Calculations on InO$_{3}$Sc (space group P2/m) with PBEsol yield a crystallographic density D$_{x}$ of 3.479 g/cm3, a mean nearest-neighbour (NN) spacing of 1.956 Å, an a-axis length of 5.197 Å, a b of 3.476 Å, a c-axis lattice parameter of 10.98 Å and an interaxial angle β in the conventional cell of 90.15 deg. With r2SCAN+rVV10, we obtain for Ca$_{2}$CuPd$_{3}$(01-12) (space group R-3m) a surface energy γ of 1.36 J/m². With r²SCAN, we obtain for AgAu$_{2}$Ca$_{3}$ (space group Cmmm) a 450 nm reflectance of 45 %, a 550 nm reflectance of 55 %, a 633 nm reflectance of 58 % and a 650 nm reflectance of 58 %. Calculations on NiO$_{3}$Si (space group C2/c) with r2SCAN+U yield a K$_{0}$ of 123 GPa. Calculations on CrMo$_{2}$NbO$_{6}$ (space group R3) with r²SCAN (remark: doubtful) yield a crystallographic density D$_{x}$ of 6.675 g/cm3, a mean nearest-neighbour (NN) spacing of 2.016 Å, an a-axis length of 4.871 Å, a c-axis lattice parameter of 15.72 Å and an average nearest-neighbor distance at the 6-coordinate Nb site of 2.145 Å. With r2SCAN with HSE06 band edges, we obtain for $\mathrm{V_{Se}}$ in ullmannite-type IrSbSe (remark: further charges may be stable) a zero-phonon line (ZPL) for electron capture at q = +1 of 1.32 eV, a Franck–Condon shift for electron capture at charge +1 of 0.20 eV, an average phonon energy ⟨ħω⟩ for electron trapping at a defect of charge +1 of 12 meV, a lower bound to the Huang-Rhys S factor for electron capture at a centre in charge state +1 of 17.0, a classical activation energy for non-radiative electron capture by a centre of charge +1 of 1.52 eV and a peak photon energy emitted if electron capture by the +1 charge state is radiative of 1.12 eV. Calculations on CsS$_{2}$SeSiTl (space group C2/m) with r2SCAN+rVV10 shifted to the HSE06 gap yield a refractive index n at 17° from [100] (λ = 589 nm) of 2.31, a refractive index along the b axis at 589 nm of 2.34 and a RI at 589 nm (55° from the c axis) of 2.45. Calculations on S$_{2}$Sb$_{2}$Te (space group R-3m) with r2SCAN+rVV10 yield a modulus of rigidity of 20.2 GPa, a tensile modulus of 50.8 GPa, a Poisson ratio of 0.26, a crystallographic density D$_{x}$ of 5.36 g/cm3, a hydrostatic bulk modulus of 30.8 GPa and a universal anisotropic index of 1.3.